An Al antisite on the Ga site in Al2As3Ga [#9] (Δμ at the growth limit of lowest defect ΔH_f) was studied in r2SCAN with HSE06 band edges, where its formation energy with Fermi level in mid gap equals 0.00 eV.